Computed values

AsSb3Te6 (10-2) surface in P2_1/m by r2SCAN -> r2SCAN molecular adsorption energy of CH4 -0.06 eV